DFT results

| compound | space group | system | theory | remark | electronic specific-heat coefficient γ [mJ/(mol K²)] |
|---|---|---|---|---|---|
| Pt2Co5Ni3 | P3m1 | - | PBEsol+DMFT | - | 221.1 |
| LiCu2GaS4 | Fmm2 | - | PBEsol+DMFT | doubtful: the k-mesh, or the interpolation on it, may be too coarse | 14.152 |
| PdGeSe4 | P2/m | - | PBEsol+DMFT | - | 2.340 |
| RhCo2Al4 | R-3m | - | PBEsol+DMFT | - | 15.666 |
| TbNi2Ge2 | I4/mmm | (100) surface plane, d_slab = 4.0 Å | PBEsol+DMFT | - | 9.755 |
| Ti3Fe3As2P | P-6 | - | PBEsol+DMFT | - | 31.977 |
| TiSb3P | Pm | ε_[010] = +3%, uniaxial | PBEsol+DMFT | - | 10.730 |
| PtNiAgAl3 | P4mm | at the lattice parameters of PtNiCuAl3 | PBEsol+DMFT | - | 3.756 |
| Ta2Zr2VN5 | P-6m2 | on the lattice of Ta2Nb2VN5 | PBEsol+DMFT | - | 10.05 |
| T′-La2CuO4 | I4/mmm | +1% (110) biaxial strain | PBEsol+DMFT | doubtful: the run may have ended in a false, metastable or unconverged electronic or spin state | 2.576 |
| VPd2Au | R-3m | - | PBEsol+DMFT | - | 14.072 |
| CrB4 | Immm | - | PBEsol+DMFT | - | 1.285 |